First-principles data

SG4 predicts that In2SnN (P63/mmc) has a volume of the unit cell (8 atoms) of 156.2 Å³.